We ran HSE on SrYAgTe3 (Cmcm) and found that its calculated E_gap is 1.4 eV. We ran r2SCAN with spin–orbit coupling on electrons in Sr6Y2Al4O15 (C2) and found that its maximum PF/τ at 300 K is 2.7 ×10¹⁰ W/(m K² s), its maximum PF/τ at 600 K is 7.5 ×10¹⁰ W/(m K² s) and its maximum PF/τ at 900 K is 13 ×10¹⁰ W/(m K² s). When indium gallium molybdenum oxide (InGa2MoO6) (C2/c, monoclinic) is calculated with r2SCAN+U, the Vzz at the In nucleus is 5.96 ×10²¹ V/m², the indium electric field gradient (EFG) asymmetry parameter is 0.81, the unsigned quadrupole coupling constant (QCC) of In is 111 MHz, the In NQR frequency ν_NQR (highest line) is 17.5 MHz, the Vzz at the Ga nucleus is -4.24 ×10²¹ V/m² and the gallium electric field gradient (EFG) asymmetry parameter is 0.57. When Mg on Si's site next to interstitial F in alpha-quartz SiO2 (P3221) is calculated with PBE0 (remark: Mg_Si–F_i can rearrange into a lower defect; F_i can rearrange into a lower defect), the Eb (positive if bound) for Mg(Si)^-1 + F(i)^-1 ⇌ (Mg(Si)–F(i))^-2 is 0.38 eV. When R-3m NaErS2(10-14) on R-3m NaYS2(10-14) is calculated with r2SCAN+rVV10 with HSE06 band edges (remark: 4f levels left out), the valence band offset of NaErS2 with respect to NaYS2 is 0.0564 eV and the conduction band offset of NaErS2 with respect to NaYS2 is 0.0132 eV. We ran r2SCAN+rVV10 on cesium samarium selenide (CsSmSe2) (R-3m, rhombohedral) and found that its Cs 5p electron count per atom (filled states) is 6.0, its centre of gravity of the occupied Cs 5p states with respect to the top of the valence band is -8.17 eV, its Sm 5d electron count per atom (filled states) is 1.8, its Se 4p electron count per atom (filled states) is 4.9 and its centre of gravity of the occupied Se 4p states with respect to the top of the valence band is -1.38 eV. We ran HSE on the (100) surface of Ba2BiIrO6 (P-1) (ending in half a plane of Bi over O, from the bulk band edges) and found that its VBM depth below vacuum is 3.7 eV. We ran r²SCAN on SrPdCuGa2 (I-4m2) and found that its Drude plasma frequency is 5.36 eV, its Fermi velocity vF (rms) is 7.47 ×10⁵ m/s, its product of electrical resistivity ρ and carrier mean free path λ is 13.3 ×10⁻¹⁶ Ω m², its minimum plasma energy ħω_p is 4.99 eV, its largest intraband plasma frequency is 5.53 eV and its resistivity–mean free path product along the best axis is 11.8 ×10⁻¹⁶ Ω m². When intermetallic CaThGa3 (Cmcm, orthorhombic) is calculated with r²SCAN, the Vzz at the Ca nucleus is 0.86 ×10²¹ V/m², the calcium electric field gradient (EFG) asymmetry parameter is 0.81, the unsigned quadrupole coupling constant (QCC) of Ca is 0.849 MHz, the Ca NQR frequency ν_NQR (highest line) is 0.169 MHz, the Vzz at the Th nucleus is -8.52 ×10²¹ V/m² and the thorium electric field gradient (EFG) asymmetry parameter is 0.70. When the (1 1 0) facet of niobium silicide (Nb3Si) (I-4, tetragonal) (Nb termination above Nb and Nb) is calculated with r²SCAN, the isotropic part of the surface stress tensor (positive for tension) is 0.6 N/m. When Ca2YAgAu2In3 (Amm2, orthorhombic) is calculated with r²SCAN, the N(EF) is 0.62 per eV per atom. When rubidium vanadium fluoride (Rb3VF6) (C2/m, monoclinic) is calculated with r2SCAN+U, the C11 is 58.6 GPa, the C12 is 18.7 GPa, the C13 is 30.2 GPa, the C22 is 52.8 GPa, the C23 is 35.8 GPa and the C33 is 56.9 GPa. When intermetallic MgAu4Zn2 (I4/mmm, tetragonal) is calculated with r²SCAN, the C11 is 97.7 GPa, the C12 is 97.7 GPa, the C13 is 103 GPa, the C33 is 164 GPa, the C44 is 39.9 GPa and the C66 is 53.6 GPa. When ordered inverse spinel magnesium orthotitanate is calculated with GGA-PBEsol, the atomic volume is 11 Å^3/atom. We ran r²SCAN on ruthenium germanide (RuGe2) (I4/mcm, tetragonal) and found that its atomic volume is 16 Å^3/atom. When C7H12N6 (P-1) is calculated with r2SCAN+rVV10, the B/G is 1.87, the longitudinal elastic wave velocity (vl) is 4.82 km/s, the speed of sound (transverse waves) is 2.70 km/s, the Debye sound velocity vD is 3.00 km/s, the Debye characteristic temperature is 450 K and the κph,min is 1.4 W/m-K. We ran r2SCAN+rVV10 on hexagonal titanium(10-10) on cubic cadmium telluride (110) (remark: this method failed a lab check: work of separation) and found that its interface separation energy is 1.98 J/m². We ran r2SCAN-L on intermetallic CdAg5Zn2 (I4/mmm, tetragonal) (remark: doubtful: the k-mesh, or the interpolation on it, may be too coarse) and found that its N(E) within ~0.2 eV of EF is 0.296 states/eV per atom. When barium vanadium oxide (Ba2V3O9) (P2_1, monoclinic) is calculated with r2SCAN+U, the axial strain εa (%) at a volume strain of 1% is 0.77, the Δb/b (%) per 1% ΔV/V is -0.02 and the percent change in lattice parameter c per 1% change in volume is 0.33. We ran r²SCAN on ZrTiPd2Sn2 (Pm) and found that its enthalpy of formation is -0.7 eV per atom. When MgF2 (Imma) is calculated with r²SCAN, the CBM effective mass is 0.68 m_e. We ran r²SCAN on Zn2Te3O7(TeO3) (Pnma, orthorhombic) and found that its calculated Eg^dir (with SOC) is 3.15 eV. When SrCaMgAs2 (Cmc21) is calculated with r2SCAN+rVV10, the modulus of rigidity (G) is 31 GPa and the Young modulus is 76 GPa. We ran r²SCAN on intermetallic Fe2CoNi (Pmmm, orthorhombic) and found that its total magnetic moment per atom is 2.2 μB per atom. When Mg(H2PO4)2·2H2O (P2_1/c, monoclinic) is calculated with r2SCAN+rVV10, the pressure derivative of the highest mode frequency is -29.4 cm-1/GPa, the mode Grüneisen parameter γ(ω_max) is -0.41, the minimum mode Grüneisen parameter γ_min (ω ≥ 50 cm-1) is -1.16 and the B is 48 GPa. When lutetium iron aluminum silicide (Lu3Fe2AlSi2) (Cmcm, orthorhombic) is calculated with r²SCAN, the density is 8.20 g/cc, the cohesive energy is 4.89 eV per atom and the DOS(EF) is 0.603 per eV per atom. We ran r2SCAN+rVV10 on tetragonal lead titanate (100) on cubic carbon(100) and found that its closest atomic contact across the interface is 1.41 Å. When SrZnOSe (P6_3mc, hexagonal) is calculated with r²SCAN, the optical permittivity ε_opt is 4.80, the ionic contribution to the dielectric constant is 5.59, the n is 2.19, the birefringence is 0.233, the sub-bandgap reflectance is 0.139 and the electronic contribution to the polarizability is 11.0 Å³ per formula unit. We ran r²SCAN on D022 vanadium trialuminide and found that its S11 + S12 at 0 K is 3.11 1/TPa, its compliance coefficient S13 (0 K) is -0.57 1/TPa and its compliance coefficient S33 (0 K) is 3.78 1/TPa. We ran HSE on C15H11NO2S6 (P-1, triclinic) and found that its calculated E_gap is 2.5 eV. We ran phonons alone in r2SCAN, at 300 K on intermetallic LiBa2Pd (P6_3/mmc, hexagonal) and found that its r2SCAN electron mean free path at 300 K, including any spin-orbit correction is 3.2 nm and its ρph(300 K) is 79.51 micro-ohm cm. When K2PaF6 (P-62m) is calculated with r2SCAN shifted to the HSE06 gap, the zero-frequency electronic refractive index is 1.51, the optical permittivity ε_opt is 2.27, the index of refraction n for 589 nm light is 1.52, the birefringence Δn at long wavelengths is 0.028, the 589 nm birefringence is 0.040 and the Abbe number is 46.